Calculated properties

When Be18Si5C14 (P-4m2) is calculated with r2SCAN, the total magnetic moment per formula unit is 0.00 μB.
When Au3La3Sb4 (I-43d) is calculated with r2SCAN+rVV10, the total magnetic moment per formula unit is 0.00 μB.
When KSbO2 (C2/c) is calculated with PBE, the total magnetic moment per formula unit is 0.00 μB.
When LaBaF5 (R3m) is calculated with r2SCAN, the total magnetic moment per formula unit is 0.00 μB.
When Ni4SeS3 (P-6m2) is calculated with r2SCAN, the total magnetic moment per formula unit is 0.00 μB.
We ran r2SCAN on GaCa3As3 (Pnma) and found that its total magnetic moment per formula unit is 0.00 μB.
We ran PBE+U on Mn2SrP2O8 (P-3) and found that its total magnetic moment per formula unit is 0.00 μB.
When Mn4LaCaAs4 (P4/mmm) is calculated with LDA (remark: another spin order may be lower), the total magnetic moment per formula unit is 10.48 μB.